Computed values

crystal & space group & system & functional & energy of the lowest unoccupied surface state below the CBM [eV] & average surface stress (f_xx + f_yy)/2 (positive in tension) [N/m] \\
\hline
orthorhombic BeGeAsP & I2₁2₁2₁, #24 & (011) face, outermost layer a half layer of As, subsurface Ge & r²SCAN & 0.38 & 2.0 \\
orthorhombic ScAsS₃ & Pnma, #62 & (101) face, outermost layer As, subsurface S and S & r²SCAN+rVV10 & 0.39 & 0.1 \\
K₂Fe(SO₄)₂·6H₂O Tutton salt & - & (102̄) face, outermost layer a half layer of H, subsurface a half layer of H and H & r²SCAN+U & 0.36 & 0.4 \\